First-principles data

Formula, System, Method, Defect-related photoluminescence (PL) peak energy [eV], Classical capture barrier [eV]
monoclinic HfO₂, N(O), "r2SCAN, against HSE06's band edges", 2.56, 1.60